DFT-r2SCAN gives the scandium molybdenum carbide Sc2Mo2C3 [C2/m, No. 12] an interband ε2 at 0.5 eV of 44, an interband ε2 at 0.75 eV of 35, an interband ε2 at 1 eV of 30, an interband ε2 at 1.25 eV of 22, an interband ε2 at 1.5 eV of 21 and an interband ε2 at 2 eV of 18. DFT-r2SCAN gives La2Pd5Sn intermetallic [I4mm, No. 107] an interband ε2 at 3 eV of 13 and an interband ε2 at 5 eV of 9.3. DFT-r2SCAN predicts that the strontium lanthanum silicide SrLa2Si6 [P6/mmm, No. 191] has an interband ε2 at 0.5 eV of 75, an interband ε2 at 0.75 eV of 47, an interband ε2 at 1 eV of 37, an interband ε2 at 1.25 eV of 33, an interband ε2 at 1.5 eV of 19 and an interband ε2 at 2 eV of 9.8. DFT-r2SCAN predicts that the zirconium nickel germanide ZrNi4Ge2 [P4_2/mnm, No. 136] has an interband ε2 at 3 eV of 11 and an interband ε2 at 5 eV of 8.7. DFT-r2SCAN predicts that Mg3Pd2AuIn3 intermetallic [P-62m, No. 189] has an interband ε2 at 3 eV of 11 and an interband ε2 at 5 eV of 4.9. DFT-r2SCAN predicts that CaTi2Rh2 intermetallic [I4/mmm, No. 139] has an interband ε2 at 3 eV of 14 and an interband ε2 at 5 eV of 11. DFT-r2SCAN predicts that the yttrium manganese boride Y2Mn5B4 [Fmmm, No. 69] has an interband ε2 at 3 eV of 14 and an interband ε2 at 5 eV of 8.3. DFT-r2SCAN gives Nb3Ir [Pm-3n] an interband ε2 at 3 eV of 22 and an interband ε2 at 5 eV of 14. r²SCAN+rVV10 gives Sr2CaIn2Bi4 [C2/m] an interband ε2 at 0.5 eV of 7.3, an interband ε2 at 0.75 eV of 9.5, an interband ε2 at 1 eV of 11, an interband ε2 at 1.25 eV of 10, an interband ε2 at 1.5 eV of 11 and an interband ε2 at 2 eV of 14. DFT-r2SCAN predicts that the scandium iridium zinc germanide Sc3IrZn3Ge2 [P-62m, No. 189] has an interband ε2 at 0.5 eV of 26, an interband ε2 at 0.75 eV of 38, an interband ε2 at 1 eV of 32, an interband ε2 at 1.25 eV of 28, an interband ε2 at 1.5 eV of 20 and an interband ε2 at 2 eV of 19. r²SCAN+rVV10 predicts that CsTl4Sb2 [Cmmm] has an interband ε2 at 0.5 eV of 20, an interband ε2 at 0.75 eV of 25, an interband ε2 at 1 eV of 32, an interband ε2 at 1.25 eV of 27, an interband ε2 at 1.5 eV of 27 and an interband ε2 at 2 eV of 20. DFT-r2SCAN gives ScNiRhPd [Pmmm] an interband ε2 at 3 eV of 19 and an interband ε2 at 5 eV of 7.9. DFT-r2SCAN predicts that the lanthanum ruthenium silicide La2Ru3Si5 [Ibam, No. 72] has an interband ε2 at 3 eV of 13 and an interband ε2 at 5 eV of 11. DFT-r2SCAN gives CaCd4 intermetallic [Immm, No. 71] an interband ε2 at 3 eV of 11 and an interband ε2 at 5 eV of 2.4. r²SCAN+rVV10 gives the barium platinum antimonide Ba3Pt2Sb3 [Cmcm, No. 63] an interband ε2 at 3 eV of 12 and an interband ε2 at 5 eV of 7.1. DFT-r2SCAN predicts that Mg4ZnSn3 intermetallic [P4/mmm, No. 123] has an interband ε2 at 3 eV of 8.0 and an interband ε2 at 5 eV of 3.1. DFT-r2SCAN gives La2YCo2B2N3 [I4/mmm, No. 139] an interband ε2 at 0.5 eV of 6.7, an interband ε2 at 0.75 eV of 6.8, an interband ε2 at 1 eV of 8.8, an interband ε2 at 1.25 eV of 11, an interband ε2 at 1.5 eV of 13 and an interband ε2 at 2 eV of 12. DFT-r2SCAN predicts that Mo2Fe intermetallic [I4/mcm, No. 140] has an interband ε2 at 3 eV of 30 and an interband ε2 at 5 eV of 12. DFT-r2SCAN gives TiRh6Zn5 intermetallic [Cmmm, No. 65] an interband ε2 at 0.5 eV of 79, an interband ε2 at 0.75 eV of 35, an interband ε2 at 1 eV of 24, an interband ε2 at 1.25 eV of 21, an interband ε2 at 1.5 eV of 19 and an interband ε2 at 2 eV of 19. DFT-r2SCAN gives Ca3AuIn3Sn2 [P-62m] an interband ε2 at 3 eV of 14 and an interband ε2 at 5 eV of 4.6. DFT-r2SCAN predicts that WCrIr6 intermetallic [P-6m2, No. 187] has an interband ε2 at 3 eV of 36 and an interband ε2 at 5 eV of 12. DFT-r2SCAN gives Mn3Pt intermetallic [P-4m2, No. 115] an interband ε2 at 0.5 eV of 28, an interband ε2 at 0.75 eV of 26, an interband ε2 at 1 eV of 24, an interband ε2 at 1.25 eV of 22, an interband ε2 at 1.5 eV of 26 and an interband ε2 at 2 eV of 17. DFT-r2SCAN predicts that BaPd2In2Ga intermetallic [P4/mmm, No. 123] has an interband ε2 at 3 eV of 7.1 and an interband ε2 at 5 eV of 5.2. DFT-r2SCAN predicts that CaYPd2 intermetallic [P4/mmm, No. 123] has an interband ε2 at 0.5 eV of 33, an interband ε2 at 0.75 eV of 17, an interband ε2 at 1 eV of 23, an interband ε2 at 1.25 eV of 25, an interband ε2 at 1.5 eV of 20 and an interband ε2 at 2 eV of 7.6. DFT-r2SCAN predicts that NbMnPd2 intermetallic [P4/mmm, No. 123] has an interband ε2 at 3 eV of 17 and an interband ε2 at 5 eV of 8.2. r²SCAN+rVV10 predicts that the nickel iridium selenide NiIrSe4 [C2/m, No. 12] has an interband ε2 at 3 eV of 12 and an interband ε2 at 5 eV of 5.0. DFT-r2SCAN gives the strontium iridium oxide Sr2IrO4 [I4_1/acd, No. 142] an interband ε2 at 3 eV of 3.2 and an interband ε2 at 5 eV of 3.1. DFT-r2SCAN gives the lanthanum palladium germanide La2Pd3Ge3 [Pmmn, No. 59] an interband ε2 at 0.5 eV of 66, an interband ε2 at 0.75 eV of 34, an interband ε2 at 1 eV of 25, an interband ε2 at 1.25 eV of 17, an interband ε2 at 1.5 eV of 13 and an interband ε2 at 2 eV of 10. DFT-r2SCAN gives Sc2RuGa [P4/mmm] an interband ε2 at 0.5 eV of 27, an interband ε2 at 0.75 eV of 22, an interband ε2 at 1 eV of 23, an interband ε2 at 1.25 eV of 27, an interband ε2 at 1.5 eV of 24 and an interband ε2 at 2 eV of 17. DFT-r2SCAN predicts that Sc6AgGa5 intermetallic [Cmmm, No. 65] has an interband ε2 at 0.5 eV of 20, an interband ε2 at 0.75 eV of 18, an interband ε2 at 1 eV of 22, an interband ε2 at 1.25 eV of 37, an interband ε2 at 1.5 eV of 32 and an interband ε2 at 2 eV of 24. DFT-r2SCAN gives Sc4Co3Au intermetallic [P4/mmm, No. 123] an interband ε2 at 0.5 eV of 16, an interband ε2 at 0.75 eV of 14, an interband ε2 at 1 eV of 14, an interband ε2 at 1.25 eV of 16, an interband ε2 at 1.5 eV of 15 and an interband ε2 at 2 eV of 13. DFT-r2SCAN predicts that the hafnium platinum aluminum germanide Hf3PtAl3Ge2 [P-62m, No. 189] has an interband ε2 at 3 eV of 18 and an interband ε2 at 5 eV of 12.